Calculated properties

## cubic YScW$_4$ (F$\bar{4}$3m)
DFT-r2SCAN results
colour CIELAB (L*): 83
colour CIELAB (a*): -4
colour CIELAB (b*): 1
colour CIELAB (C*): 4

## orthorhombic BaLaNiTe$_3$ (Cmcm)
r2SCAN+rVV10 results
energy above hull: 105 meV/atom
cohesive energy: 4.57 eV/atom
density: 6.07 g/cm³
formation energy with spin-orbit coupling: -1.418 eV/atom

## CaBe2Ge2-type LaNi$_2$As$_2$
DFT-r2SCAN results
states at the Fermi level: 0.38 per eV per atom

## orthorhombic SrLuCuS$_3$ (Cmcm)
r2SCAN + SOC results
undoped Seebeck coefficient with scattering by density of states (900 K): -801 μV/K

## orthorhombic UFeSi (Pnma)
DFT-r2SCAN results
shear modulus: 53 GPa

## cubic cadmium selenide (F$\bar{4}$3m), Y-for-Cd substitution (Y$_{\mathrm{Cd}}$), in the growth that favours it most
r2SCAN+rVV10 with HSE06 band edges results
remark: further charges may be stable
formation energy with Fermi level in mid gap: 0.29 eV

## orthorhombic YThCrCoSi$_4$ (Pmmn)
DFT-r2SCAN results
bulk modulus: 120 GPa

## amorphous AsTeSe (atomic ratio As:Te:Se = 37:29:34)
r2SCAN+rVV10 results
remark: a learned potential made the glass
density: 4.90 g/cm³

## Li2TlVSe4 (I-42m)
r2SCAN+rVV10 shifted to the HSE06 gap results
refractive index at 589 nm (across c): 3.03
refractive index at 589 nm (along c): 2.89

## triclinic KCeHg$_2$Br$_8$ (P$\bar{1}$)
r2SCAN+rVV10 results
electrons per atom (filled shells, K 3p): 6.0
band centre from the valence band top (filled shells, K 3p): -13.66 eV
electrons per atom (filled shells, Ce 5d): 1.6
electrons per atom (filled shells, Ce 4f): 1.2
band centre from the valence band top (filled shells, Ce 4f): -0.31 eV
electrons per atom (filled shells, Hg 5d): 9.9

## trigonal Pd$_9$MgZn$_2$ (P$\bar{3}$m1)
DFT-r2SCAN results
density of states within about 0.4 eV of the Fermi level: 0.821 states/eV per atom
highest zone-centre vibration of the computed cell: 266.3 cm⁻¹
energy of mixing from Pd3Zn and Pd3Mg in the Pm-3m structure: 2.671 meV/atom

## Ti4NbAl (P21/m)
DFT-r2SCAN results
energy above competing phases: 35 meV/atom
states at Fermi level: 0.90 per eV per atom

## tetragonal RbLiU$_2$S$_5$ (I4/mcm)
DFT-r2SCAN results
quadrupole coupling size (Li): 0.088 MHz
highest NQR line (Li): 0.044 MHz

## SnS on Bi2Se3
r2SCAN+rVV10 with HSE06 band edges results
remark: unreliable, as it has next to no gap
electron barrier from the lower sheet into the upper: 2.20 eV

## monolayer GaS on MoSi2(110)
r2SCAN+rVV10 results
unrelaxed work of separation: 0.560 J/m²
spacing: 2.88 Å
work function of the contact: 4.22 eV
change of vacuum level on adding the sheet: -0.112 eV

## trigonal Ti$_3$VS$_6$Se$_2$ (P3m1)
DFT-r2SCAN results
calculated band gap: 0.00 eV